According to DFT (r2SCAN), Ni<sub>2</sub>Cu<sub>3</sub>Ga in Cmcm has a density of states at the Fermi level of 0.41 per eV per atom.

According to HSE06 + SOC, holes in SrCuSb in P6<sub>3</sub>/mmc has a maximum S²σ/τ at room temperature of 2.3 ×10¹⁰ W/(m K² s), a maximum S²σ/τ at 600 K of 8.3 ×10¹⁰ W/(m K² s) and a maximum S²σ/τ at 900 K of 17 ×10¹⁰ W/(m K² s).

According to r2SCAN+rVV10, chalcopyrite InAlAs<sub>2</sub> in I-42d has a highest phonon frequency ω<sub>max</sub> of 376 cm^-1, an ω<sub>LO</sub>,max at Γ of 376 cm^-1, a phonon band center of 194 cm^-1, a Debye temperature θ<sub>D</sub> from the average phonon frequency of 372 K, a largest phonon band gap of 100 cm^-1 and a zero-point energy of 36.0 meV per atom.

At the DFT (r2SCAN) level, Cm<sub>4</sub>Se<sub>7</sub>S in P1 shows an energy above the convex hull of 8 meV per atom, an atomisation energy per atom of 4.75 eV/atom, a theoretical density of 9.09 g cm⁻³, a total magnetic moment of 0.00 μB per formula unit and a formation energy with SOC of -1.743 eV/atom.